crystal, space group, method, result
AsPoBr, P3m1, r²SCAN+rVV10, hole eff. mass (ab plane) 0.33 m₀; c-axis hole effective mass 0.16 m₀
Na4NpS5, I4/m, r2SCAN, hole eff. mass (ab plane) 9.1 m₀; c-axis hole effective mass 13 m₀
Li2SnS3, C2/c, r2SCAN, "m*h,a 0.75 m₀; hole effective mass along the b axis 0.81 m₀; hole effective mass perpendicular to the ab plane 1.8 m₀"
K2NaScCl6, P2_1/c, r²SCAN+rVV10, effective mass of holes at 18° to the bc-plane normal 13 m₀; hole effective mass mh* at 18° from [001] 16 m₀; hole effective mass along the b axis 19 m₀
tetrahydroxydiboron, P2_1/c, r²SCAN+rVV10, hole effective mass at 8° from [101] 4.1 m₀; hole effective mass along the b axis 4.4 m₀; hole effective mass at 10° from [10−1] 22 m₀
TlFeF4, C2/c, r²SCAN+U, hole mass 6° off the a-axis 1.5 m₀; hole effective mass along the b axis 1.7 m₀; effective mass of holes at 6° to the ab-plane normal 4.0 m₀
W2MoSe4S2, P3m1, r²SCAN+rVV10, hole eff. mass (ab plane) 0.83 m₀; c-axis hole effective mass 1.1 m₀
BaZrTeO6, P-31c, r2SCAN, hole eff. mass (ab plane) 3.4 m₀; c-axis hole effective mass 3.5 m₀
C23H14O3, P-1, r²SCAN+rVV10, hole effective mass mh* at 5° from [001] 5.1 m₀; hole effective mass at 5° from the normal to the ac plane 27 m₀
BaSn2F10, C2/c, r2SCAN, effective mass of holes at 19° to the ab-plane normal 12 m₀; hole effective mass along the b axis 17 m₀; hole mass 19° off the a-axis 29 m₀
TbTmCu2O2Se2, P4mm, r2SCAN, hole eff. mass (ab plane) 0.60 m₀; c-axis hole effective mass 2.9 m₀
Ba3As2O, Pbam, r²SCAN+rVV10, "hole effective mass along the b axis 0.36 m₀; m*h,a 0.44 m₀; c-axis hole effective mass 2.2 m₀"
NiRhIO6, P-31c, r2SCAN, hole eff. mass (ab plane) 3.7 m₀; c-axis hole effective mass 7.0 m₀
Rb4P3, Cmcm, r²SCAN+rVV10, "c-axis hole effective mass 1.3 m₀; hole effective mass along the b axis 5.1 m₀; m*h,a 18 m₀"
SrAgP, P63/mmc, r2SCAN, hole eff. mass (ab plane) 0.14 m₀; c-axis hole effective mass 0.94 m₀
Na2ThSnTe4, P2/m, r²SCAN+rVV10, effective mass of holes at 4° to the ab-plane normal 0.38 m₀; hole effective mass along the b axis 0.76 m₀; hole mass 4° off the a-axis 2.0 m₀
Na4BiInO6, C2, r2SCAN, effective mass of holes at 3° to the bc-plane normal 8.0 m₀; hole effective mass along the b axis 12 m₀; hole effective mass mh* at 3° from [001] 16 m₀
triclinic tungsten trioxide, P-1, r2SCAN, effective mass of holes at 4° to the b-axis 1.7 m₀; effective mass of holes at 4° to the bc-plane normal 2.8 m₀; c-axis hole effective mass 39 m₀
C17H16F2O2, P-1, r²SCAN+rVV10, hole effective mass at 19° from the normal to the ac plane 3.7 m₀; hole effective mass mh* at 6° from [001] 15 m₀; hole mass 22° off the a-axis 42 m₀
Y3AlVS7, P63, r2SCAN, hole eff. mass (ab plane) 12 m₀; c-axis hole effective mass 0.89 m₀
Sr3Sn2As4, P21/c, r²SCAN+rVV10, hole effective mass mh* at 16° from [001] 1.2 m₀; hole mass mh (⊥ to that direction) 0.61 m₀
GdAuOSe, Cmme, r2SCAN, "hole effective mass along the b axis 0.16 m₀; m*h,a 0.84 m₀; c-axis hole effective mass 7.3 m₀"
RbKCl2F8, I-4, r2SCAN, hole eff. mass (ab plane) 9.1 m₀; c-axis hole effective mass 4.0 m₀
Rb2SrUSe4, P2/m, r²SCAN+rVV10, hole effective mass along the b axis 0.80 m₀; hole mass 8° off the a-axis 10 m₀; effective mass of holes at 8° to the ab-plane normal 47 m₀